[r²SCAN] Ca₄YScN₄ in P2/m, #10: magnetic moment = 0.00 μB per formula unit
[GGA-PBE] MnAg₃ in Pmm2, #25 (remark: another spin order may be lower): net magnetisation = 4.08 μB per formula unit
[r²SCAN] Ba₆La₂Ga₄O₁₅ in Cc, #9: total magnetic moment = 0.00 μB per formula unit
[r²SCAN] GaAlB2O6 in C2/c: net magnetisation = 0.00 μB per formula unit
[r²SCAN] Rb₂CuFe(CN)₆ in I4/mmm, #139: total spin moment per formula unit = 1.00 μB
[r²SCAN+rVV10] CsSn₂I₅ in P4/mmm, #123: total spin moment = 0.00 μB/formula unit
[r²SCAN] MnCo₃Ni₁₂ in P4/mmm, #123 (remark: doubtful: the cell isn't fully relaxed; another spin order may be lower): net moment per formula unit = 18.28 μB
[r²SCAN] TiMnGa₂ in P4/mmm, #123: magnetic moment = 3.02 μB/formula unit